{"compound": "Cs5Sb2Br2", "space_group": "Cmce", "method": "r2SCAN+rVV10", "electrons per atom (filled shells, Br 4p)": 5.8, "band centre from the valence band top (filled shells, Br 4p) [eV]": -3.94}
{"compound": "Gd2RuOsP2O2", "space_group": "No. 115", "method": "r2SCAN meta-GGA", "electrons per atom (filled shells, Gd 5d)": 1.4, "band centre from the Fermi level (filled shells, Gd 5d) [eV]": -4.37, "electrons per atom (filled shells, Gd 4f)": 7.1, "band centre from the Fermi level (filled shells, Gd 4f) [eV]": -4.79, "electrons per atom (filled shells, Ru 4d)": 7.5, "band centre from the Fermi level (filled shells, Ru 4d) [eV]": -2.75}